{"formula": "monoclinic AgZnPO4", "sg": "P21/c, #14", "case": "holes in the valence band", "xc": "r2SCAN + SOC", "remark": "The holes are so heavy that they may hop rather than move in bands, which the calculation assumes", "Seebeck coefficient at 300 K (doping 1e+18 per cm³) [μV/K]": 753, "Seebeck coefficient at 300 K (doping 1e+19 per cm³) [μV/K]": 554, "Seebeck coefficient at 300 K (doping 1e+20 per cm³) [μV/K]": 357, "Seebeck coefficient at 300 K (doping 1e+21 per cm³) [μV/K]": 166}
{"formula": "K3AlO3", "sg": "C2/m", "case": "holes", "xc": "HSE06 + SOC", "remark": "The holes are so heavy that they may hop rather than move in bands, which the calculation assumes", "Seebeck coefficient at 300 K (doping 1e+18 per cm³) [μV/K]": 783, "Seebeck coefficient at 300 K (doping 1e+19 per cm³) [μV/K]": 584, "Seebeck coefficient at 300 K (doping 1e+20 per cm³) [μV/K]": 387, "Seebeck coefficient at 300 K (doping 1e+21 per cm³) [μV/K]": 194}